First-principles data

## LiMnBr4 (space group #14)
r2SCAN+U results
net moment: 0.67 μB per atom

## Hf2MnFe3 (space group P63/mmc)
r2SCAN results
largest atomic moment: 2.77 μB
magnetisation: 0.95 T
size of the spin polarisation at Fermi level: 30 %
lead of parallel spins over the best other order: 38 meV per magnetic atom

## Pd, +0.75% biaxial strain in the (001) plane
MEAM (force field) results
energy relative to the unstrained cell: 0.713 meV/atom
mean in-plane stress, positive in tension: 1.015 GPa

## Rb2Pd3F12 (space group P-4)
r2SCAN results
computed band gap: 0.00 eV